Simulation summary

compound & space group & functional & result \\
\hline
RbLuPo₂ & R-3m & r2SCAN+D3(BJ)-ATM+SOC & cell volume V (hexagonal axes) 458.8 Å³; number of atoms in the cell 12 \\
Ga₄PAs₂Sb & Pm & GFN1-xTB (tight binding) & cell volume 198.0 Å³; number of atoms in the cell 8 \\
Sc₃Ir₂Ni & Cmmm & DFT (PBEsol) & unit cell volume 191.5 Å³; number of atoms in the cell 12 \\
ZrTeS₄ & P2/m & r2SCAN+D3(BJ) & conventional cell volume (6 atoms) 142.6 Å³; volume per atom 23.76 Å³ \\
Ga5N2PAs2 & R3m & hybrid DFT (HSE06) & conventional cell volume (hexagonal axes, Z = 3) 525.0 Å³ \\
W₄S₇Se & P3m1 & rev-vdW-DF2 & volume of the conventional unit cell 219.5 Å³; number of formula units Z 1 \\
HfGeO₄ & I4₁/a & PET-OMAD-S+D3(BJ) (machine-learned potential) & unit cell volume 242.0 Å³; number of atoms in the cell 24 \\
CuInSe₂ & R-3m & DFT (PBE) & conventional cell volume (hexagonal axes) 334.5 Å³; number of atoms in the cell 12 \\
RbSb & P2₁2₁2₁ & hybrid DFT (HSE06) & conventional cell volume (16 atoms) 701.2 Å³ \\
AlGa₃O₄ & C2 & DFT (r2SCAN) & cell volume V 211.4 Å³; number of atoms in the cell 16 \\
Mn3FeAl4 & P4/mmm & DFT (r2SCAN) & cell volume (Z = 1) 109.0 Å³ \\
ScSn₃Bi₅ & P4/nmm & r2SCAN+rVV10 & conventional cell volume (Z = 2) 531.9 Å³; volume per atom 29.55 Å³ \\
Fe₃Ag₂Co₃Ga₂ & P4mm & DFT (PBE) & unit cell volume 134.9 Å³; number of atoms in the cell 10 \\
IrBe₅ & F-43m & DFT (r2SCAN) & volume of the unit cell (24 atoms) 208.8 Å³ \\
TaNbInC & P-3m1 & hybrid DFT (HSE06) & unit cell volume 124.2 Å³; number of formula units Z 2 \\
Ba2Pd3As3 & Immm & DFT (r2SCAN) & unit-cell volume 729.6 Å³; number of formula units Z 4 \\
GaAlAsP & R3m & r2SCAN+rVV10 & cell volume (hexagonal axes) 256.7 Å³; number of atoms in the cell 12 \\
HfTaCd & P4/nmm & LAK & cell volume 129.0 Å³; number of formula units Z 2; volume per atom 21.50 Å³ \\
PbWF₆ & Fm-3m & PET-MAD-S 1.6 (machine-learned potential) & conventional cell volume (Z = 4) 696.6 Å³; volume per atom 21.77 Å³ \\
LiSrAs & Pnma & DFT (r2SCAN) & cell volume V (12 atoms) 279.6 Å³ \\
Cu₄Te₂SeF & I-42m & DFT (r2SCAN) & unit-cell volume (16 atoms) 324.5 Å³ \\
CuAlO₂ & P3m1 & DFT (PBEsol) & unit cell volume 43.77 Å³; number of formula units Z 1 \\
TiRuNiGa & P4mm & DFT (PBEsol) & volume of the conventional unit cell 52.79 Å³; number of formula units Z 1; volume per atom 13.20 Å³ \\
BePbS2 & P4/mmm & PET-OMat-S (machine-learned potential) & unit-cell volume (4 atoms) 84.39 Å³ \\
Zr₃Si₂ & P4/mbm & DFT (r2SCAN) & cell volume V (Z = 2) 187.2 Å³ \\
AuGaTeS & Pna2₁ & DFT (r2SCAN) & cell volume V 413.1 Å³; number of formula units Z 4; volume per atom 25.82 Å³ \\
Cu₄Si₂TeSe₅ & P1 & hybrid DFT (HSE06) & conventional cell volume 262.4 Å³; number of atoms in the cell 12 \\
PbSi₃C₃Sn & P3m1 & DFT (PBE) & conventional cell volume 131.6 Å³; number of atoms in the cell 8 \\
Sb & Pm-3m & DFT (r2SCAN) & cell volume (1 atom) 29.42 Å³ \\
Tl4SnS3 & P21/c & r2SCAN+rVV10 & unit cell volume 886.4 Å³; number of formula units Z 4; volume per atom 27.70 Å³ \\
MnPdTe4 & P2/m & r2SCAN+rVV10 & unit cell volume (Z = 1) 152.9 Å³ \\
MgYAuPb & F-43m & MS2 & volume of the conventional unit cell (16 atoms) 364.8 Å³ \\